Computed values

According to r2SCAN, Nb5B3 (No. 2) has a magnetic moment per formula unit of 0.00 μB.
According to r2SCAN, BeBa6Li6B47 (No. 99) has a total spin moment of 0.00 μB per formula unit.
According to PBE+D3(BJ), Pt3VSe8 (No. 164) (remark: another spin order may be lower) has a net moment of 1.67 μB/formula unit.
At the r²SCAN+rVV10 level, NaRb2AsCl6 (No. 225) shows a total magnetic moment of 0.00 μB per formula unit.